* TaSbO5 in Cmcm: HSE06 theoretical smallest valence-to-conduction band gap at the same k-point 2.921 eV
* α-lithium aluminate, -3% uniaxial strain along [0001]: PBEsol theoretical smallest valence-to-conduction band gap at the same k-point 6.501 eV
* Mg2Cd2SeTe3 in Amm2, +2% uniaxial strain along [001]: PBEsol theoretical smallest valence-to-conduction band gap at the same k-point 0.984 eV
* delafossite copper aluminum oxide in R-3m: PBE theoretical smallest valence-to-conduction band gap at the same k-point 2.590 eV